Simulation summary

Within MACE-MPA-0 (machine-learned potential), tetragonal SnTe3 (space group P4/nmm) is found to have a volume of the unit cell of 260.9 Å³ and a number of atoms in the cell of 8. YAlSe3 (space group C2/m) was studied in rev-vdW-DF2, where its volume of the unit cell equals 536.2 Å³, its number of formula units Z equals 4 and its volume per atom equals 26.81 Å³. monoclinic HfTiS2Se2 (space group Pm) was studied in rev-vdW-DF2, where its volume of the unit cell equals 133.3 Å³, its number of formula units Z equals 1 and its volume per atom equals 22.21 Å³. Within r²SCAN+rVV10, rhombohedral (HF)3(NF3) (space group R3) is found to have a volume of the unit cell (hexagonal axes, 30 atoms) of 320.4 Å³. hexagonal Co2SbTe2 (space group P6_3/mmc) was studied in r²SCAN+rVV10, where its volume of the unit cell equals 202.0 Å³ and its number of formula units Z equals 2. tetragonal Hf8Rh3Ag (space group P4/mmm) was studied in r²SCAN, where its volume of the unit cell (12 atoms) equals 228.8 Å³. tetragonal MgSb2 (space group I4/mcm) was studied in MACE-MPA-0 (machine-learned potential), where its volume of the unit cell equals 303.4 Å³, its number of formula units Z equals 4 and its volume per atom equals 25.28 Å³. Within MS1, monoclinic InGaAl2P4 (space group Cm) is found to have a volume of the unit cell of 349.6 Å³ and a number of formula units Z of 2. orthorhombic lanthanum aluminum oxide (LaAlO3) (space group Imma) was studied in SCAN+rVV10, where its volume of the unit cell (Z = 4) equals 215.9 Å³. trigonal Mo3TiC2Sn2 (space group P3m1) was studied in TM, where its volume of the unit cell equals 116.4 Å³ and its number of atoms in the cell equals 8. Within SevenNet-0 (machine-learned potential), monoclinic Sc3FeBC3 (space group Cm) is found to have a volume of the unit cell of 186.2 Å³ and a number of atoms in the cell of 16. monoclinic AgCuCdGeSe2S2 (space group C2) was studied in vdW-DF2, where its volume of the unit cell equals 424.5 Å³, its number of formula units Z equals 2 and its volume per atom equals 26.53 Å³. Ag2In2IClBr2 (space group P4mm) was studied in GGA-PBE, where its volume of the unit cell equals 298.6 Å³ and its number of formula units Z equals 1. monoclinic C17H16O4S2 (space group C2/c) was studied in r²SCAN+rVV10, where its volume of the unit cell equals 1509 Å³ and its number of formula units Z equals 4. Within HSE12s, Mg2TiGeSe6 (space group R3) is found to have a volume of the unit cell (hexagonal axes) of 669.5 Å³, a number of atoms in the cell of 30 and a volume per atom of 22.32 Å³. tetragonal Y2ScAu2 (space group P4/mbm) was studied in GGA-PBEsol, where its volume of the unit cell (Z = 2) equals 232.4 Å³.